Computed values

1. holmium oxysulfide (Ho2O2S) [No. 164]: r2SCAN meta-GGA vibrational entropy at 50 K 9.0 J/(mol K), vibrational entropy at 100 K 33.0 J/(mol K), vibrational entropy at 200 K 82.0 J/(mol K), vibrational entropy at 298 K 120.5 J/(mol K), vibrational entropy at 600 K 200.0 J/(mol K), vibrational entropy at 1000 K 262.0 J/(mol K)
2. GdOF [R-3m]: r2SCAN meta-GGA vibrational entropy at 50 K 4.5 J/(mol K), vibrational entropy at 100 K 18.3 J/(mol K), vibrational entropy at 200 K 47.4 J/(mol K), vibrational entropy at 298 K 70.8 J/(mol K), vibrational entropy at 600 K 118.5 J/(mol K), vibrational entropy at 1000 K 155.7 J/(mol K)
3. MgPt5P [P4/mmm]: r2SCAN meta-GGA vibrational entropy at 50 K 29.4 J/(mol K), vibrational entropy at 100 K 88.9 J/(mol K), vibrational entropy at 200 K 183.4 J/(mol K), vibrational entropy at 298 K 246.4 J/(mol K), vibrational entropy at 600 K 364.7 J/(mol K), vibrational entropy at 1000 K 452.9 J/(mol K)
4. ilmenite potassium metaantimonate (KSbO3): r2SCAN meta-GGA vibrational entropy at 50 K 8.0 J/(mol K), vibrational entropy at 100 K 28.5 J/(mol K), vibrational entropy at 200 K 70.0 J/(mol K), vibrational entropy at 298 K 104.5 J/(mol K), vibrational entropy at 600 K 179.5 J/(mol K), vibrational entropy at 1000 K 240.5 J/(mol K)